Simulation summary

Calculations on RbHoO$_{2}$(0001) deposited on Ba$_{2}$CaWO$_{6}$(101) with r2SCAN+rVV10 yield a W$_{sep}$ of 1.12 J m⁻², a shortest film–substrate distance of 2.55 Å and an interface dipole Δ of -2.06 eV. With r2SCAN+rVV10, we obtain for Pt(110) deposited on SrNb$_{2}$O$_{6}$(010), coincidence cell 2 (remark: this method failed a lab check: work of separation) a W$_{sep}$ of 1.46 J m⁻². Calculations on hexagonal La(0001) deposited on ZnO(0001)A with r2SCAN+rVV10 (remark: this method failed a lab check: work of separation) yield a W$_{sep}$ of 3.04 J m⁻². Calculations on WB(112) deposited on LaAsTe(101) with r2SCAN+rVV10 (remark: this method failed a lab check: work of separation) yield a W$_{sep}$ of 0.96 J m⁻². Calculations on LiBr(100) deposited on SrTiO$_{3}$(100) with r2SCAN+rVV10 yield a W$_{sep}$ of 0.916 J m⁻², a shortest film–substrate distance of 2.01 Å and an interface dipole Δ of 3.23 eV. With r2SCAN+rVV10, we obtain for PtTe$_{2}$(0001) deposited on hexagonal GaN(10-10) (remark: this method failed a lab check: work of separation) a W$_{sep}$ of 0.572 J m⁻². With r2SCAN+rVV10, we obtain for ScAl$_{3}$(100) deposited on BiInO$_{3}$(110) (remark: this method failed a lab check: work of separation) a W$_{sep}$ of 2.70 J m⁻². With r2SCAN+rVV10, we obtain for La$_{2}$TiO$_{5}$(001) deposited on ZnGeP$_{2}$(110) a W$_{sep}$ of 1.27 J m⁻², a shortest film–substrate distance of 1.81 Å and an interface dipole Δ of -2.38 eV. Calculations on Nb$_{3}$Sn(100) deposited on MnSe(100) with r2SCAN+rVV10 (remark: this method failed a lab check: work of separation) yield a W$_{sep}$ of 1.65 J m⁻². Calculations on Fe$_{3}$Al$_{2}$Si$_{4}$(001) deposited on GaS(0001) with r2SCAN+rVV10 (remark: this method failed a lab check: work of separation) yield a W$_{sep}$ of 1.16 J m⁻². Calculations on hexagonal GaN(11-20) deposited on HfO$_{2}$(011) [Pbca] with r2SCAN+rVV10 yield a W$_{sep}$ of 1.60 J m⁻², a shortest film–substrate distance of 1.88 Å and an interface dipole Δ of 0.62 eV. Calculations on Pt(111) deposited on tetragonal MoO$_{2}$(100), coincidence cell 2 with r2SCAN+rVV10 yield a W$_{sep}$ of 1.79 J m⁻², a shortest film–substrate distance of 2.01 Å and an interfacial contact potential of -0.405 eV. Calculations on BeTe(110) deposited on MgO(100) with r2SCAN+rVV10 yield a W$_{sep}$ of 0.256 J m⁻², a shortest film–substrate distance of 3.21 Å and an interface dipole Δ of -0.0761 eV. Calculations on trigonal La$_{2}$O$_{3}$(01-11) deposited on NaErS$_{2}$(10-11), coincidence cell 3 with r2SCAN+rVV10 yield a W$_{sep}$ of 1.34 J m⁻², a shortest film–substrate distance of 2.25 Å and an interface dipole Δ of -1.51 eV. Calculations on Zr(0001) deposited on LaTaO$_{4}$(100) with r2SCAN+rVV10 (remark: this method failed a lab check: work of separation) yield a W$_{sep}$ of 1.96 J m⁻². With r2SCAN+rVV10, we obtain for Fm-3m VN(100) on P63/mmc AlTi4N3(0001) a W$_{sep}$ of 4.17 J m⁻², a shortest film–substrate distance of 2.01 Å and an interfacial contact potential of -1.31 eV. Calculations on MgB$_{4}$(001) deposited on Bi$_{2}$TeO$_{6}$(110) with r2SCAN+rVV10 yield a W$_{sep}$ of 3.38 J m⁻², a shortest film–substrate distance of 1.39 Å and an interface dipole Δ of -0.661 eV. With r2SCAN+rVV10, we obtain for R-3m B6P(01-12) on F-43m ZnS(110) a W$_{sep}$ of 1.83 J m⁻², a shortest film–substrate distance of 1.91 Å and an interface dipole Δ of 0.45 eV. Calculations on ScAs(100) deposited on Al(100) with r2SCAN+rVV10 yield a W$_{sep}$ of 1.16 J m⁻², a shortest film–substrate distance of 2.53 Å and an interfacial contact potential of 0.0749 eV. With r2SCAN+rVV10, we obtain for AgSbF$_{6}$(110) deposited on ScAlN$_{2}$(110) [wurtzite (10-10)] a W$_{sep}$ of 1.23 J m⁻², a shortest film–substrate distance of 1.88 Å and an interface dipole Δ of 2.20 eV. With r2SCAN+rVV10, we obtain for Ca(100) deposited on BaWO$_{4}$(001) (remark: this method failed a lab check: work of separation) a W$_{sep}$ of 1.24 J m⁻². Calculations on Pm-3m NbO(100) on P63/mmc Tc(10-10) with r2SCAN+rVV10 yield a W$_{sep}$ of 4.51 J m⁻², a shortest film–substrate distance of 2.43 Å and an interfacial contact potential of -1.44 eV. Calculations on tetragonal YSi$_{2}$(001) deposited on CuAu$_{3}$(100), coincidence cell 2 with r2SCAN+rVV10 yield a W$_{sep}$ of 3.03 J m⁻², a shortest film–substrate distance of 2.34 Å and an interfacial contact potential of -0.392 eV. With r2SCAN+rVV10, we obtain for BaMoO$_{4}$(101) deposited on Ta$_{3}$N$_{5}$(001) a W$_{sep}$ of 1.53 J m⁻², a shortest film–substrate distance of 2.01 Å and an interface dipole Δ of -1.38 eV.